Computed values

When amorphous Zr₀.₆₆Ni₀.₃₄ is calculated with DFT-r2SCAN (remark: a learned potential made the glass), the states at Fermi level is 0.97 per eV per atom and the bare Sommerfeld coefficient is 2.8 ×10⁻⁴ k_B/K per atom.
When amorphous Hf₀.₅₁Sr₀.₃Zr₀.₁₉O₁.₇ is calculated with r²SCAN+rVV10 (remark: a learned potential made the glass), the vibrational entropy at 300 K is 2.67 k_B per atom and the zero-point energy is 62.2 meV/atom.